DFT results

Calculations on PdSiSe (Pca21) with r²SCANh yield a magnetic moment per formula unit of 0.00 μB. Calculations on La4Ni3Ge (Amm2) with r²SCAN yield a magnetic moment per formula unit of 0.00 μB. With r²SCAN, we obtain for Sc3S4 (I4/mmm) a magnetic moment per formula unit of 0.00 μB. Calculations on Y4InAl3 (P4/mmm) with r²SCAN yield a magnetic moment per formula unit of 0.00 μB. With r²SCAN+rVV10, we obtain for Sr2PdGa (R3m) a magnetic moment per formula unit of 0.00 μB. With r²SCAN+U, we obtain for LiMnGa2O5 (C2/m) a magnetic moment per formula unit of 0.00 μB. Calculations on rock-salt lead selenide with rev-vdW-DF2 yield a magnetic moment per formula unit of 0.00 μB. With HSE06, we obtain for Fe2Co (P-3m1) a magnetic moment per formula unit of 7.50 μB. With r²SCAN, we obtain for Nb2PtAl (Fm-3m) a magnetic moment per formula unit of 1.3 μB. Calculations on Al6As4S3 (Cmc21) with r²SCAN+rVV10 yield a magnetic moment per formula unit of 0.00 μB. Calculations on Sc2Ti3Be2B8N2 (P-3m1) with PBEsol yield a magnetic moment per formula unit of 0.00 μB. Calculations on green phase BaTm2CuO5 with PBE0 (remark: in its own antiferromagnetic order; 4f moments left out) yield a magnetic moment per formula unit of 0.00 μB. With optB86b-vdW, we obtain for RuCo3Ge3Si (R3) (remark: another spin order may be lower) a magnetic moment per formula unit of 0.88 μB. Calculations on SrPt2InGe (P4/nmm) with r²SCAN yield a magnetic moment per formula unit of 0.00 μB. With r²SCAN, we obtain for tungsten tetrachloride (Cmmm) a magnetic moment per formula unit of 0.00 μB. Calculations on PdVTe4 (Cm) with r²SCAN+rVV10 yield a magnetic moment per formula unit of 0.00 μB. With r²SCAN, we obtain for NbMo3ReSn (Cmcm) a magnetic moment per formula unit of 0.00 μB. With PBEsol, we obtain for cubic SRO (Pm-3m) (remark: not the ground state; doubtful) a magnetic moment per formula unit of 1.53 μB. Calculations on Li2BeSiTe4 (I-4) with r²SCAN yield a magnetic moment per formula unit of 0.00 μB. With HSE12, we obtain for CoPd4In3 (P2/m) a magnetic moment per formula unit of 0.00 μB. Calculations on Fe3In (Pm-3m) with PW91 yield a magnetic moment per formula unit of 7.06 μB. Calculations on CoNi4Be2Bi (P4/nmm) with r²SCAN yield a magnetic moment per formula unit of 0.00 μB. With r²SCAN+U, we obtain for MnHf3Se7 (P-3) a magnetic moment per formula unit of 0.00 μB. Calculations on WMn2Al (Fm-3m) with PBEsol yield a magnetic moment per formula unit of 0.95 μB. Calculations on Sc2Fe3Ir (R-3m) with r²SCAN yield a magnetic moment per formula unit of 6.58 μB. Calculations on Ca2Fe(PO4)2·2H2O (P-1) with r²SCAN+U yield a magnetic moment per formula unit of 0.00 μB. With vdW-DF-cx, we obtain for tantalum carbide (P63/mmc) a magnetic moment per formula unit of 0.00 μB. With HSE06, we obtain for Mn3SnAs (P-4m2) a magnetic moment per formula unit of 0.00 μB. With r²SCAN, we obtain for Fe2PtB2 (P4/mbm) (remark: another spin order may be lower) a magnetic moment per formula unit of 5.45 μB. With r²SCAN+rVV10, we obtain for antimony trioxide (Ama2) a magnetic moment per formula unit of 0.00 μB. Calculations on K2NbI2Br4 (C2/m) with r²SCAN+rVV10 yield a magnetic moment per formula unit of 0.00 μB. Calculations on Y3TaO7 (Cmcm) with r²SCAN yield a magnetic moment per formula unit of 0.00 μB.